## Sr2RhSbO6 [P21/c], interstitial O, in the growth that favours it most
r2SCAN with HSE06 band edges results
remark: further charges may be stable
formation energy in the 0 charge state with the Fermi level at the valence band maximum: 3.33 eV

## MnIrS3 [R-3, #148]
DFT-r2SCAN results
minimum Ir–S interatomic distance: 2.36 angstrom
minimum Mn–S interatomic distance: 2.43 angstrom

## Mg2CdZnO4 [Amm2, #38]
DFT-r2SCAN results
harmonic average of the effective mass of holes over crystal directions: 1.025 m0

## Tl2Hf(BO3)2 [R-3m, #166]
r2SCAN+rVV10 results
m* of holes parallel to the (001) plane: 1.6 m0
mh* along c: 14 m0

## CuAsTeSe [R3m]
r2SCAN with spin–orbit coupling results
magnitude of the valence-band spin splitting: 0.00 meV
valence-band linear Rashba/Dresselhaus spin-splitting coefficient: 0.21 eV Å
spin-splitting energy ΔE (CB): 23 meV

## SrPb3Se4 [Cmmm, #65], cell parameters taken from SrPb3S4
DFT-r2SCAN results
lowest zone-centre optic mode frequency (negative when imaginary): 37.78 1/cm

## BiSb3Te6 [R-3m, #166], vacant tellurium site (Va_Te), Wyckoff site 18h, x = 0.16, y = 0.84, z = 0.12
DD-RSH-CAM results
remark: further charges may be stable
(−2/+2) thermodynamic transition level above the valence band edge: 0.13 eV
(−2/+2) thermodynamic transition level below the conduction band edge: 0.25 eV

## HfTiN2S [I4mm, #107]
DFT-PBEsol results
remark: doubtful: two programs disagree under PBEsol
average high-frequency dielectric constant: 9.770
static refractive index n(0) averaged over directions: 3.126

## CsRbTe2 [Pmc21, #26]
DFT-PBEsol results
remark: without LO-TO splitting
highest phonon wavenumber at q = 0 (without LO–TO splitting): 159 1/cm

## Cs2AgVSe4 [Fddd, #70]
r2SCAN+rVV10 results
minimum V–Se interatomic distance: 2.30 angstrom
minimum Ag–Se interatomic distance: 2.60 angstrom
minimum Cs–Se interatomic distance: 3.55 angstrom

## In5PAs2Sb2 [C2/m, #12], applied [001]–[010] shear of +4.5%
DFT (LDA) results
D(E) averaged from about 0.2 eV below to about 0.2 eV above EF: 0.521 states/eV per atom

## LaCuAuGa2 [Imm2, #44]
DFT-r2SCAN results
Fermi-level DOS projected onto La 5d orbitals (per eV per La atom): 1.12
Fermi-level DOS projected onto La 4f orbitals (per eV per La atom): 0.095
Fermi-level DOS projected onto Cu 3d orbitals (per eV per Cu atom): 0.14
Fermi-level DOS projected onto Au 5d orbitals (per eV per Au atom): 0.11
Fermi-level DOS projected onto Ga 4s orbitals (per eV per Ga atom): 0.050
Fermi-level DOS projected onto Ga 4p orbitals (per eV per Ga atom): 0.44